Simulation summary

[B3LYP] cubic Laves phase GdFe₂: volume of the unit cell (24 atoms) = 425.8 Å³, volume per atom = 17.74 Å³
[HSE06] A15 V₃Sn: volume of the unit cell = 118.4 Å³, number of formula units Z = 2
[PBEsol] CsRbPb2Cl6 (space group P4/mmm): volume of the unit cell = 352.4 Å³, number of formula units Z = 1
[SevenNet-0 (machine-learned potential)] Hf₂Ti₂NbC₄N (space group Imm2, No. 44): volume of the unit cell = 226.0 Å³, number of atoms in the cell = 20
[r2SCAN+rVV10] SmInS₃ (space group Pmc2₁, No. 26): volume of the unit cell = 230.3 Å³, number of atoms in the cell = 10, volume per atom = 23.03 Å³
[PBEsol] Nb₃V₃IrAu (space group R3, No. 146): volume of the unit cell (hexagonal axes, Z = 3) = 367.6 Å³
[r2SCAN+rVV10] Ba₆PdN₂ (space group C2/m, No. 12): volume of the unit cell (Z = 2) = 724.7 Å³
[PBEsol] Pd2CuSn (space group P4/mmm): volume of the unit cell = 60.25 Å³, number of formula units Z = 1